Simulation summary

When the LaPd3/InAlAs2(001) metal-semiconductor junction is calculated with r2SCAN, the interface energy is 0.19 J/m². When BaAuTe2 (I-42d) is calculated with r2SCAN+rVV10, the formation energy is -1.0 eV atom⁻¹. We ran r2SCAN on a slab model of the (11-20) surface of Ge3C (approx. thickness: 7 Å, orientation: {110} (parent cubic basis)) and found that its average DOS within approximately ±0.2 eV of the Fermi level is 0.372 states/eV per atom. When I-42d CaGeN2(001) on P-43m Cu3VS4(100) is calculated with r2SCAN+rVV10, the smallest cross-interface atomic separation is 1.84 Å. When W2CoB2 (Immm, No. 71) is calculated with PBEsol + spin-orbit coupling, the maximum phonon energy is 86 meV. We ran r2SCAN+rVV10 on SrRu4Bi12 (Im-3, No. 204) and found that its N(E_F) is 0.76 per eV per atom. We ran r2SCAN+rVV10 on Ba3SnS5 (I4/mcm, No. 140) (remark: has imaginary modes) and found that its lowest phonon frequency ω_min (imaginary shown as negative) is -55 1/cm, its highest phonon frequency ω_max is 423 1/cm and its maximum ω_LO(Γ) is 423 1/cm. When O-site N in amorphous Ga2O3 (arithmetic mean over sites) is calculated with HSE06 (remark: this method missed its lab check; a learned potential made the glass), the ε_vert(0→-1) − E_VBM is 3.48 eV and the vertical transition level (0 → -1), depth below the conduction band minimum is 0.27 eV. We ran r2SCAN on CoTeSe2 (C2/m, No. 12) and found that its selenium electric field gradient (V_zz) is 12.8 ×10²¹ V/m² and its quadrupole asymmetry parameter for selenium is 0.03. When Mo3B2(201)/cubic CdSe(110) is calculated with r2SCAN+rVV10 (remark: this method failed a lab check: work of separation), the ideal work of separation (W_sep) is 1.68 J/m². When Mg vacancy in SrMg3TiN4 (I41/a) (site 16f at 0.02 0.41 0.56) is calculated with r2SCAN with HSE06 band edges, the unpaired electron number in the q = -1 state is 1 and the unpaired electron number in the q = -2 state is 0.00. We ran r2SCAN with HSE06 band edges on Ir3Mo on amorphous ZrO2 (remark: a learned potential made the glass; doubtful) and found that its Schottky barrier Φ_p is 3.26 eV.